First-principles data

Task: estimate the r²SCAN result for KLiPO$_{3}$F·H$_{2}$O (space group P2$_{1}$/c, monoclinic).
Answer: √⟨u²⟩ per Cartesian component for K at 298 K 0.142 Å, √⟨u²⟩ per Cartesian component for Li at 298 K 0.129 Å, √⟨u²⟩ per Cartesian component for H at 298 K 0.180 Å, √⟨u²⟩ per Cartesian component for P at 298 K 0.108 Å, √⟨u²⟩ per Cartesian component for O at 298 K 0.138 Å and √⟨u²⟩ per Cartesian component for F at 298 K 0.157 Å

Q: What does r2SCAN+rVV10 give for KSn$_{2}$Cl$_{5}$ (space group I4/mcm, tetragonal)?
A: The √⟨u²⟩ per Cartesian component for K at 298 K is 0.177 Å, the √⟨u²⟩ per Cartesian component for Sn at 298 K is 0.172 Å and the √⟨u²⟩ per Cartesian component for Cl at 298 K is 0.161 Å.